Calculated properties

When hexagonal Al5O8(10-10) (P63mc, hexagonal) (a half-occupied layer of O termination above O) is calculated with r2SCAN, the perpendicular relaxation of the outermost oxygen atoms away from the slab's central plane is 0.22 Å.

When the (100) surface of Y2SnTe4 (C2/m) (ending in half a plane of Sn over Te) is calculated with r²SCAN+rVV10, the perpendicular relaxation of the outermost tin atoms away from the slab's central plane is -0.37 Å.

We ran r2SCAN on the (010) surface plane of monoclinic La2Mo3O12 (lanthanum(III) molybdate) (C2/c, monoclinic) (2 O termination above 4 O) and found that its perpendicular relaxation of the outermost oxygen atoms away from the slab's central plane is 0.29 Å.

We ran r²SCAN+rVV10 on orthorhombic TlAgTe(101) (Pnma, orthorhombic) (Tl termination above Tl and Te) and found that its perpendicular relaxation of the outermost thallium atoms away from the slab's central plane is -0.18 Å.

We ran r2SCAN on orthorhombic PrRe4Si2(110) (Cmmm, orthorhombic) (a half-occupied layer of Pr termination above Re) and found that its perpendicular relaxation of the outermost praseodymium atoms away from the slab's central plane is -0.23 Å.

When δ′-niobium nitride(10-11) (P63/mmc, hexagonal) (a half-occupied layer of N termination above Nb) is calculated with r2SCAN, the perpendicular relaxation of the outermost nitrogen atoms away from the slab's central plane is -0.23 Å.

We ran r2SCAN on the (110) surface of Mg2TaN3 (Cmc21) (ending in N over MgTaN) and found that its perpendicular relaxation of the outermost nitrogen atoms away from the slab's central plane is -0.06 Å.

When the (100) surface of Mo3B2 (P4/mbm) (ending in Mo over B) is calculated with r2SCAN, the perpendicular relaxation of the outermost molybdenum atoms away from the slab's central plane is -0.21 Å.

When cubic Ir3Si7(110) (Im-3m, cubic) (a half-occupied layer of Si termination above IrSi) is calculated with r2SCAN, the perpendicular relaxation of the outermost silicon atoms away from the slab's central plane is -0.18 Å.

We ran r2SCAN on the (112) surface plane of monoclinic CaH2P2O7 (calcium acid pyrophosphate) (C2/c, monoclinic) (H termination above O, O, O and H) and found that its perpendicular relaxation of the outermost hydrogen atoms away from the slab's central plane is -0.32 Å.

When orthorhombic ScRuGa(110) (Imma, orthorhombic) (a half-occupied layer of RuGa termination above Sc) is calculated with r2SCAN, the perpendicular relaxation of the outermost gallium atoms away from the slab's central plane is 0.05 Å and the perpendicular relaxation of the outermost ruthenium atoms away from the slab's central plane is -0.34 Å.

We ran r2SCAN on monoclinic CaAs2(001) (P21/m, monoclinic) (As termination above Ca) and found that its perpendicular relaxation of the outermost arsenic atoms away from the slab's central plane is -0.63 Å.

When perovskite cesium cadmium fluoride(110) (a half-occupied layer of F termination above CsCdF) is calculated with r2SCAN, the perpendicular relaxation of the outermost fluorine atoms away from the slab's central plane is -0.28 Å.

When the (210) surface of Sr2NF (Fd-3m) (ending in Sr over Sr2N2F2) is calculated with r2SCAN, the perpendicular relaxation of the outermost strontium atoms away from the slab's central plane is -0.07 Å.

We ran r2SCAN on the (101) surface of MnFe4SiB2 (I4/mcm) (ending in half a plane of Si over Fe) and found that its perpendicular relaxation of the outermost silicon atoms away from the slab's central plane is 0.08 Å.

When the (20-1) surface of CeCoAl (C2/m) (ending in Ce over Al) is calculated with r2SCAN, the perpendicular relaxation of the outermost cerium atoms away from the slab's central plane is -0.03 Å.

We ran r²SCAN+U on the (111) surface plane of monoclinic FeO (iron(II) oxide) (C2/m, monoclinic) (FeO termination above FeO) and found that its perpendicular relaxation of the outermost iron atoms away from the slab's central plane is -0.13 Å and its perpendicular relaxation of the outermost oxygen atoms away from the slab's central plane is -0.09 Å.

We ran r2SCAN on monoclinic Cs3Yb(SO4)3(010) (Cc, monoclinic) (CsO termination above Cs) and found that its perpendicular relaxation of the outermost oxygen atoms away from the slab's central plane is -0.08 Å and its perpendicular relaxation of the outermost cesium atoms away from the slab's central plane is -0.38 Å.

When the (010) surface plane of wollastonite (calcium metasilicate) (P-1, triclinic) (Si termination above CaO) is calculated with r2SCAN, the perpendicular relaxation of the outermost silicon atoms away from the slab's central plane is -0.46 Å.

When tetragonal Ba2Zn(101) (I4/mmm, tetragonal) (Ba termination above Zn) is calculated with r²SCAN+rVV10, the perpendicular relaxation of the outermost barium atoms away from the slab's central plane is -0.02 Å.

We ran r2SCAN on the (11-20) surface plane of rhombohedral BaB2O4 (BBO) (R3c, rhombohedral) (O termination above O and 2 Ba) and found that its perpendicular relaxation of the outermost oxygen atoms away from the slab's central plane is -0.04 Å.

We ran r²SCAN+U+rVV10 on the (100) surface plane of monoclinic Mn(SO4)2 (manganese(IV) sulfate) (C2/m, monoclinic) (O termination above S, O and 2 O) and found that its perpendicular relaxation of the outermost oxygen atoms away from the slab's central plane is 0.03 Å.

When tetragonal MgTiN2(001) (I41/amd, tetragonal) (N termination above MgTi) is calculated with r2SCAN, the perpendicular relaxation of the outermost nitrogen atoms away from the slab's central plane is 0.03 Å.

We ran r²SCAN+rVV10 on cubic Rb3BiSe3(100) (P213, cubic) (Se termination above Rb) and found that its perpendicular relaxation of the outermost selenium atoms away from the slab's central plane is 0.00 Å.